Calculated properties

| Formula | Space group | System | Theory | Result |
|---|---|---|---|---|
| Ti2PdPt | Cmmm | - | r2SCAN meta-GGA | unscreened plasma energy of free electrons 5.08 eV; least unscreened plasma energy over polarisations 4.90 eV; lowest plasmon 11.80 eV; plasmonic quality −ε1/ε2 at 633 nm 0.29; sunlight absorbed by an opaque piece 39 %; daylight through a 10 nm film 26 % |
| Bi2W3O10(TeO3)2 | C2/c | at 300 K | r2SCAN meta-GGA | frequency below which heat is carried (50%) 44 cm-1; frequency below which heat is carried (90%) 343 cm-1 |
| Fr2MoF6 | I4/mmm | - | r2SCAN+U | energy above hull 0.0 meV/atom; density 5.39 g/cm³; formation energy with spin-orbit coupling -2.962 eV/atom |
| Tl2Cu2HfSe4(010) surface | C2/m | 7.7 Å film | HISS+SOC | surface electron affinity 4.03 eV |
| NiPd14In | Amm2 | - | r2SCAN meta-GGA | net moment 0.29 μB per atom |
| AgInSe2 | R-3m | -0.75% uniaxial strain along [1-100] | DFT-LDA | density of states within about 0.2 eV of the Fermi level 0.362 states/eV per atom; mean Fermi velocity 4.233 10⁵ m/s; energy relative to the unstrained cell 0.291 meV/atom; uniaxial stress, positive in tension -0.587 GPa |
| In4As3 | R-3m | at 4 GPa | optPBE-vdW | density of states within about 0.2 eV of the Fermi level 0.451 states/eV per atom |
| ZnFe2Te4 | I-4 | - | r2SCAN+rVV10 | shear modulus 14 GPa; Young's modulus 37 GPa |